Calculations on Fe9Co2 (space group C2/m) with r2SCAN yield a volume of the unit cell of 254.1 Å³ and a number of atoms in the cell of 22.
With r2SCAN, we obtain for Li2InRhF8 (space group P21212) a volume of the unit cell (24 atoms) of 264.2 Å³.
With r2SCAN, we obtain for Li2GeI4 (space group P-3m1) a volume of the unit cell of 246.8 Å³ and a number of atoms in the cell of 7.
With r2SCAN, we obtain for C14 Laves phase CaCd2 a volume of the unit cell (12 atoms) of 298.2 Å³.
Calculations on ZrNb3O6 (space group P6322) with r2SCAN yield a volume of the unit cell (Z = 2) of 240.6 Å³.
Calculations on Na2NiF6 (space group Fm-3m) with PET-OMat-S (machine-learned potential) yield a volume of the unit cell (36 atoms) of 448.5 Å³ and a volume per atom of 12.46 Å³.
With r2SCAN, we obtain for Zn4Te3S (space group Pmn21) a volume of the unit cell (16 atoms) of 417.3 Å³.
Calculations on guanidinium hexafluorosilicate (space group C2/m) with r²SCAN+rVV10 yield a volume of the unit cell (Z = 2) of 479.5 Å³ and a volume per atom of 8.880 Å³.
With PET-OMat-S (machine-learned potential), we obtain for Hg3STe2 (space group Imm2) a volume of the unit cell (12 atoms) of 400.2 Å³.
With PBEsol, we obtain for Pd6TeSe3 (space group R3) a volume of the unit cell (hexagonal axes) of 567.6 Å³ and a number of atoms in the cell of 30.
With PBEsol, we obtain for ZrPtSi (space group F-43m) (remark: doubtful) a volume of the unit cell of 223.3 Å³, a number of atoms in the cell of 12 and a volume per atom of 18.61 Å³.
Calculations on La3TiAl2O9 (space group P4/mmm) with PBEsol yield a volume of the unit cell (15 atoms) of 167.5 Å³ and a volume per atom of 11.17 Å³.
With MACE-MPA-0 (machine-learned potential), we obtain for WV3O8 (space group Cmmm) a volume of the unit cell of 265.7 Å³, a number of atoms in the cell of 24 and a volume per atom of 11.07 Å³.
With r2SCAN, we obtain for HfTa9Nb2C6 (space group Cm) a volume of the unit cell of 504.0 Å³ and a number of atoms in the cell of 36.
Calculations on CaAg2Se4 (space group I41/a) with WC yield a volume of the unit cell (28 atoms) of 664.1 Å³.
With EAM (force field), we obtain for Fe2Pt4Ni3 (space group C2/m) a volume of the unit cell of 223.6 Å³, a number of formula units Z of 2 and a volume per atom of 12.42 Å³.